At the DFT-PBEsol level, HfTcH [P4/mmm] shows a volume of the conventional unit cell of 36.57 Å³ and a number of formula units Z of 1.